ordered Zn0.5Cd0.5Te (Pmc2_1) was studied in HSE06, where its conventional cell volume (8 atoms) equals 256.2 Å³.

Mg14CuCaO16 (Pmmm) was studied in r²SCAN, where its unit cell volume (Z = 1) equals 308.2 Å³.

Within HSE06, Mo2Cs3N5 (R-3c) is found to have a conventional cell volume (hexagonal axes, Z = 18) of 4221 Å³.

Within TM, AgPd2Hf (P4/mmm) is found to have a unit cell volume (Z = 1) of 65.75 Å³.

Cd2Na2O3 (F-43m) was studied in r²SCAN+U, where its conventional cell volume equals 855.1 Å³ and its number of formula units Z equals 8.

Within PBEsol, Mo2LaSi2N (I4/mmm) is found to have a unit cell volume (12 atoms) of 198.9 Å³ and a volume per atom of 16.58 Å³.

Mg2CdBN3 (P63/mmc) was studied in PBEsol, where its volume of the conventional unit cell equals 191.1 Å³ and its number of atoms in the cell equals 14.

Rh2NiTe2 (Ibam) was studied in r²SCAN, where its volume of the unit cell equals 347.4 Å³ and its number of atoms in the cell equals 20.

spinel In2ZnO4 (Fd-3m) was studied in PBEsol, where its volume of the unit cell (Z = 8) equals 713.1 Å³ and its volume per atom equals 12.73 Å³.

Cs3KH4O4 (P1) was studied in SevenNet-l3i5 (machine-learned potential), where its unit cell volume (12 atoms) equals 230.1 Å³.

Within r²SCAN+rVV10, BaPrAuS3 (Cmcm) is found to have a conventional cell volume of 604.3 Å³ and a number of formula units Z of 4.

Within r²SCAN, IrPrSi (P4/nmm) is found to have a unit-cell volume (Z = 2) of 127.6 Å³ and a volume per atom of 21.27 Å³.

Within r²SCAN, Mn6LiGe6 (P6/mmm) is found to have a conventional cell volume (13 atoms) of 185.1 Å³.

cotunnite-type MgH2 was studied in PBEsol, where its conventional cell volume equals 97.06 Å³, its number of formula units Z equals 4 and its volume per atom equals 8.088 Å³.

AuSr2O4 (I4/mmm) was studied in MS-PBEl, where its unit cell volume (14 atoms) equals 213.4 Å³.

Within r²SCAN+rVV10, YLiFr2Br6 (Fm-3m) is found to have a cell volume of 1340 Å³ and a number of formula units Z of 4.